Within r²SCAN, Ca3Cu2Al2 (Pbcm) is found to have a mean Bader basin volume (Ca) of 15.7 Å³, a mean Bader basin volume (Cu) of 27.8 Å³ and a mean Bader basin volume (Al) of 28.8 Å³.
ScGaSn2 (P4/mmm) was studied in r²SCAN, where its mean Bader basin volume (Sc) equals 12.8 Å³, its mean Bader basin volume (Ga) equals 21.7 Å³ and its mean Bader basin volume (Sn) equals 26.7 Å³.